- RhCu2 (Fd-3m): r2SCAN calculated electronic band gap 0.0 eV
- Fe2Pd9Bi (I4/mmm), 2.5 GPa: SevenNet-0 (machine-learned potential) (remark: not the ground state) mean atomic volume 16 Å3/atom
- BiScSe3 (R3m): r²SCAN+rVV10 ⟨q_Bader⟩(Bi) 1.09 e, ⟨q_Bader⟩(Sc) 1.79 e, ⟨q_Bader⟩(Se) -0.96 e
- Mg5Rh4Pt (P4/mmm): r2SCAN intraband plasma frequency 6.04 eV, RMS Fermi velocity 7.38 ×10⁵ m/s, interconnect figure of merit ρλ 10.2 ×10⁻¹⁶ Ω m², lowest free-carrier plasma energy 4.80 eV, plasma frequency along the direction where it is highest 6.57 eV, best-axis ρλ 8.39 ×10⁻¹⁶ Ω m²
- Li2TlGaSe4 (Ama2): r2SCAN harmonic mean of the directional hole effective masses 0.607 m₀
- HgNi2S3 (P-3m1): r2SCAN C_abs/V of a small sphere in water (400–700 nm) 17 μm²/μm³, C_abs/V of a small sphere in water (700–1350 nm) 6.3 μm²/μm³
- BaGa (Pnma): r2SCAN ⟨q_Bader⟩(Ba) 1.05 e, ⟨q_Bader⟩(Ga) -1.05 e
- ReV2S2Se4 (P3m1): r²SCAN+rVV10 mean density of states in a window of roughly ±0.2 eV centred on EF 0.333 states/eV per atom, spin polarisation in the vicinity of the Fermi level -21.45 %, highest spin magnetic moment among all atomic sites 1.075 μB
- SrNiSi2 (R-3m), Sb_Si defect, on 1 of 16 sublattice sites: PBEsol substitution energy 0.5 eV
- VWB2 (Imm2): SCAN mean density of states in a window of roughly ±0.4 eV centred on EF 0.459 states/eV per atom
- Rb2PbSbH (P21/m): r²SCAN+rVV10 main component Vzz of the EFG tensor at Pb 26.4 ×10²¹ V/m², electric field gradient asymmetry η at the lead nucleus 0.70, main component Vzz of the EFG tensor at Sb -19.7 ×10²¹ V/m², electric field gradient asymmetry η at the antimony nucleus 0.32, absolute value of eQV_zz/h at the antimony nucleus 259 MHz, highest Sb NQR frequency 76.1 MHz
- Ba3Al2N4 (Pnna), calculated at 600 K: r2SCAN phonon frequency below which 50% of the heat is carried 218 1/cm, phonon frequency below which 90% of the heat is carried 443 1/cm
- Ag3O (P-31m): r2SCAN energy liberated by reaction with solid Al 7.70 eV per Al atom, first-step mass gain due to Al uptake 4.0 %
- LaP5 (P2_1/m): HSE06 + spin-orbit coupling undoped electrical conductivity over relaxation time along the third principal axis at 300 K 9.8e-06 ×10¹⁸ per Ω m s, undoped electrical conductivity over relaxation time along the third principal axis at 600 K 0.0094 ×10¹⁸ per Ω m s, undoped electrical conductivity over relaxation time along the third principal axis at 900 K 0.11 ×10¹⁸ per Ω m s
- C21H16O3 (P2_1): r²SCAN+rVV10 density-of-states mass of conduction electrons 10 m₀, effective density of states in the conduction band at 300 K 8.3e+20 per cm³, gap to the next-higher conduction band 0.00 eV, hole effective mass 10 m₀, valence band DOS mass 7.0 m₀, effective DOS Nv (T = 300 K) 4.6e+20 per cm³
- RbTlCaCl4 (I4mm): r²SCAN + spin-orbit coupling magnitude of the valence-band spin splitting 18 meV, CB spin splitting 51 meV, spin-splitting parameter α of the conduction band 0.36 eV Å
- BaP5 (P2_1/m): r²SCAN+rVV10 ħω_p (intraband, unscreened) 1.90 eV, lowest of the three principal unscreened plasma energies 0.93 eV, lowest-energy plasmon 14.23 eV, solar absorptivity of the opaque material 72 %, light transmittance τv of a 10 nm layer 57 %, hyperbolic bandwidth 0.23 eV
- PdSeO3 (P2_1/m), N_O defect, on the 2e position, fractional coordinates 0.29, 0.25, 0.94: r²SCAN+rVV10 with HSE06 band edges E(+1/0) - E_VBM 0.29 eV, E_CBM - E(+1/0) 2.55 eV, E(0/-1) - E_VBM 1.46 eV, E_CBM - E(0/-1) 1.38 eV
- Ba2MgRh (R3m): r²SCAN+rVV10 magnetic moment 0.2 μB/atom
- LaIr4Zn (P-6m2): r2SCAN incompressibility 212 GPa
- ZrSiC2 (P3m1), under biaxial strain of -2.4% in the (0001) plane: AM05 E_strained − E_unstrained 11.06 meV atom⁻¹, mean in-plane stress (negative in compression) -5.772 GPa
- Sr3Mg2Cu2P4 (P-3m1), (10-11) facet, Cu-terminated, with P, Sr, Mg and P beneath: r2SCAN directionally averaged tensile surface stress 0.5 N/m
- MgTa2Co3Sb3 (Cc): r2SCAN density-of-states mass of conduction electrons 3.1 m₀, effective density of states in the conduction band at 300 K 1.4e+20 per cm³, gap to the next-higher conduction band 0.00 eV, hole effective mass 3.3 m₀, valence band DOS mass 7.4 m₀, effective DOS Nv (T = 300 K) 5.1e+20 per cm³
- Er3Si5/Si (111) interface, with Ge segregated at the interface: r2SCAN energy per unit interface area 0.33 J/m²
- alpha-CuGaO2: phonons at Γ and the response to a field (r²SCAN) static dielectric constant εs (AMSET input) 9.8, effective polar optical phonon energy 72 meV
- LaZn4/AlGaAs2 (110) interface: r²SCAN with HSE06 band edges (remark: this method failed its lab check) n-SBH 0.87 eV, p-SBH 0.87 eV
- Rb3InP2 (P-1): r²SCAN+rVV10 shear modulus G 9.0 GPa, elastic modulus (E) 23.2 GPa, Poisson ratio (ν) 0.29, mass per unit volume 3.50 g cm⁻³, bulk modulus of elasticity 18.0 GPa, elastic anisotropy (universal index) 0.49
- RbO3Br (R3m): MACE-MPA-0 (machine-learned potential) (remark: doubtful: it relaxed to a cell whose proportions differ from the given one's by over 8%) mean atomic volume 20 Å3/atom
- Mg3Ir2Ga9 (Immm): r2SCAN mean atomic volume 17 Å3/atom
- BaZnOTe (Cmcm): r²SCAN+rVV10 density-of-states mass of conduction electrons 0.43 m₀, effective density of states in the conduction band at 300 K 7e+18 per cm³, gap to the next-higher conduction band 1.27 eV, hole effective mass 0.70 m₀, valence band DOS mass 0.86 m₀, effective DOS Nv (T = 300 K) 2e+19 per cm³
- Mg2Pt5B (I4mm): PBEsol + spin-orbit coupling ωp (E ∥ a) 4.0 eV, ωp (E ∥ c) 3.5 eV
- KLiSn (I4/mmm): r2SCAN lightness in the CIE L*a*b* color space 58, color coordinate a* -1, b* value -13, CIELAB chroma C* 13